With vdW-DF2, we obtain for MgZn₅S₂Te₄ in P3m1 a volume of the unit cell (Z = 1) of 350.1 Å³ and a volume per atom of 29.17 Å³. With r2SCAN meta-GGA, we obtain for Ti₄MoNi₃ in Cmmm a volume of the unit cell (Z = 2) of 223.0 Å³. With HSE06 hybrid DFT, we obtain for V₂O₅ (vanadia) in P4/nmm a cell volume V (Z = 2) of 196.4 Å³ and a volume per atom of 14.03 Å³. With r2SCAN meta-GGA, we obtain for Fe₂Ga₂Ge₃ in Amm2 a volume of the unit cell of 2735 Å³ and a number of atoms in the cell of 154. Calculations on SrMg₃Ge₈O₂₀ in Pm with rigid-ion Morse (force field) yield a cell volume of 344.4 Å³ and a number of formula units Z of 1. Calculations on Fe₂CoNi₅ in Pmmm with PET-OMat-S (machine-learned potential) yield a volume of the conventional unit cell of 87.99 Å³, a number of atoms in the cell of 8 and a volume per atom of 11.00 Å³. With optB88-vdW, we obtain for BaO₃ in Aea2 a cell volume (16 atoms) of 279.3 Å³. With vdW-DF-cx, we obtain for BaZn₂O₃ in Immm a unit cell volume (Z = 2) of 160.4 Å³. With r²SCAN+rVV10, we obtain for MgMn₂Rh₂P₄ in P2₁/m a unit cell volume of 1064 Å³, a number of formula units Z of 8 and a volume per atom of 14.78 Å³. With DFT (PBEsol), we obtain for Sr2IrBiO6 in P-1 (remark: not the ground state) a unit-cell volume of 141.0 Å³ and a number of formula units Z of 1. With r2SCAN meta-GGA, we obtain for InZrF₇ in P2₁/c a volume of the unit cell of 497.5 Å³ and a number of formula units Z of 4. With DFT (PBE), we obtain for Zr2AlSi in Amm2 a volume of the unit cell of 150.9 Å³, a number of atoms in the cell of 8 and a volume per atom of 18.86 Å³.